[DFT-r2SCAN] V4WMn5 (P4/mmm) (remark: may be wrong, to judge by measurements): magnetic Curie temperature = 2440 K, molecular-field ordering temperature = 3640 K, Θ_CW = -6560 K, bandwidth of spin-wave excitations = 943 meV
[DFT-r2SCAN] ZnAl₂SnSb₄ (#121): shear modulus = 30 GPa, elastic modulus = 75 GPa
[r2SCAN+U] Ca₂Mn(AsO₄)₂·2H₂O (#14): absolute value of the nuclear quadrupole coupling constant of manganese = 24.2 MHz, highest-frequency Mn NQR line = 6.99 MHz, V_zz(As) = -3.75 ×10²¹ V/m², EFG asymmetry parameter η at the As site = 0.64, absolute value of the nuclear quadrupole coupling constant of arsenic = 28.2 MHz, highest-frequency As NQR line = 15.0 MHz
[r2SCAN+rVV10] Pca2₁ ZrO₂(110)/P4̄m2 AlInAs₂(100) [zincblende (110)] stack: interfacial work of separation = 1.30 J/m^2, minimum distance across the interface d_min = 1.73 Å, interface dipole potential step ΔV = -2.07 eV
[DFT-r2SCAN] K₂LiAlH₆ (#225): static k value = 9
[r2SCAN with HSE06 band edges] Zn₃BeS₄ (#121), F-on-S substitution: zero-phonon transition energy for hole capture by the q = -1 defect = 2.18 eV, lattice relaxation energy for hole capture by the -1 charge state = 1.01 eV, average vibrational quantum for hole capture by a center of charge -1 = 24 meV, lower limit of the Huang-Rhys parameter for hole capture at q = -1 = 41.6, classical barrier for nonradiative hole capture in charge state -1 = 0.34 eV, E_em (radiative h⁺ capture, initial charge -1) = 1.17 eV
[r2SCAN+U] Co₂GeO₅ (#155): V/N = 11 Å3/atom
[r2SCAN+rVV10] Amm2 SrNb6O16(010) on I4/mmm BaO2(001): interfacial work of separation = 0.974 J/m^2, minimum distance across the interface d_min = 2.11 Å, interface dipole potential step ΔV = 1.52 eV